Computed values

Ag2HgSnS2Se2 [C2]
functional: GGA-PBEsol
ΔE_f: -0.23 eV/atom

Y2MgAu2 [P4/mbm]
functional: r²SCAN
G: 20.6 GPa
Young's modulus: 56.9 GPa
ν: 0.38
D_calc: 8.37 g/cc
B: 80.6 GPa
universal anisotropy index A^U: 0.40

F-43m ScPtSb(100) on I4/mmm K2MgH4(001)
functional: r2SCAN+rVV10 with HSE06 band edges
E_v(ScPtSb) - E_v(K2MgH4): 2.93 eV
E_c(ScPtSb) - E_c(K2MgH4): -0.90 eV

Mn3Pt2 [P4/mmm], +2% uniaxial strain along [100], other dimensions held
functional: AM05
remark: not the ground state; doubtful
density of states within about 0.2 eV of the Fermi energy: 0.775 states/eV per atom
spin polarisation of the electronic states near the Fermi level: 8.24 %
largest atomic spin magnetic moment: 3.682 Bohr magnetons

TeSeO6 [R-3]
functional: GGA-PBEsol
remark: doubtful
average ε_∞: 6.404
orientationally averaged refractive index in the long-wavelength limit: 2.531

Pd4Cu2Zn [P1]
functional: r²SCAN
electronic density of states at the Fermi level N(E_F): 0.37 per eV per atom

Zr2Co5B4 [Fmmm]
functional: r²SCAN
real relative permittivity (n² − k²) at 633 nm: -0.54
imaginary dielectric function ε_2(633 nm): 23

SrCu2Si [Cmcm]
functional: r²SCAN
wavelength of the reflectance dip: 540 nm
reflectivity at the dip: 47 %

CaTlH [P4/nmm]
functional: r²SCAN
atomic volume: 20.4 Å³ per atom

Mn6Co5Pt [Immm]
functional: r²SCAN
magnetic polarization J: 2.03 T
electron spin polarisation at ε_F: 82 %

Tl2CaBr8 [C2/m]
functional: r2SCAN+rVV10 shifted to the HSE06 gap
calculated absorption threshold measured from the band-gap energy: 0.07 eV
optical absorption edge at 10 μm⁻¹ (direct transitions only): 3.13 eV
α_dir(589 nm): 0.00 per μm
η_max of an ideal 0.5 μm thick solar cell (direct transitions only): 14.2 %

Ti2Mn3Co [R-3m]
functional: r²SCAN
ħω_p: 3.33 eV
root-mean-square Fermi velocity: 2.80 ×10⁵ m/s
ρλ: 14.7 ×10⁻¹⁶ Ω m²
minimum plasma energy ħω_p: 3.23 eV
ħω_p (max): 3.52 eV
ρ × λ (best axis): 14.1 ×10⁻¹⁶ Ω m²